DFT results

YNiGa$_4$ (010) surface (space group Cmcm, #63), terminated by a half layer of Ga over Ga | DFT-r2SCAN | surface relaxation Δz of the outer Ga atoms (relative to the slab center, outward positive) -0.23 angstrom
BiNiSe (100) surface (space group P2$_1$3, #198), terminated by BiSe over Ni | DFT-r2SCAN | surface relaxation Δz of the outer Se atoms (relative to the slab center, outward positive) -0.07 angstrom | surface relaxation Δz of the outer Bi atoms (relative to the slab center, outward positive) -0.01 angstrom
Cr2AlB2 (space group Cmmm), (110) surface, ending in Cr over B | DFT-r2SCAN | surface relaxation Δz of the outer Cr atoms (relative to the slab center, outward positive) -0.02 angstrom
Ti2O(PO4)2 (space group P-1), (100) surface, ending in O over O | DFT-r2SCAN | surface relaxation Δz of the outer O atoms (relative to the slab center, outward positive) 0.11 angstrom
La$_3$Ta$_2$N$_6$ (101) surface (space group I4/mmm, #139), terminated by a half layer of La over N, La and N | DFT-r2SCAN | surface relaxation Δz of the outer La atoms (relative to the slab center, outward positive) -0.16 angstrom
Cs$_2$KRh(CN)$_6$ (010) surface (space group P2$_1$/c, #14), terminated by N over CN and C | DFT-r2SCAN | surface relaxation Δz of the outer N atoms (relative to the slab center, outward positive) -0.16 angstrom
SrCa$_2$LaAu$_4$ (0001) surface (space group R$\bar{3}$m, #166), terminated by a half layer of Sr over Au | DFT-r2SCAN | surface relaxation Δz of the outer Sr atoms (relative to the slab center, outward positive) 0.09 angstrom
Y5ZrN6 (space group C2/m), (131) surface, ending in N over Y5ZrN4 | DFT-r2SCAN | surface relaxation Δz of the outer N atoms (relative to the slab center, outward positive) -0.12 angstrom
CaAgVO$_4$ (010) surface (space group Pnma, #62), terminated by O over CaAgVO$_2$ | DFT-r2SCAN | surface relaxation Δz of the outer O atoms (relative to the slab center, outward positive) -0.20 angstrom
Fe5B6 (space group Cmmm), (001) surface, ending in half a plane of Fe2B4 over Fe3B2 | DFT-r2SCAN | surface relaxation Δz of the outer Fe atoms (relative to the slab center, outward positive) -0.17 angstrom
CaCo$_2$Ga$_3$ (110) surface (space group Cmcm, #63), terminated by a half layer of Ga over a half layer of Ga and Ca | DFT-r2SCAN | surface relaxation Δz of the outer Ga atoms (relative to the slab center, outward positive) -0.12 angstrom
SrAg2Al5 (space group Immm), (103) surface, ending in Ag over 2 Al | DFT-r2SCAN | surface relaxation Δz of the outer Ag atoms (relative to the slab center, outward positive) -0.15 angstrom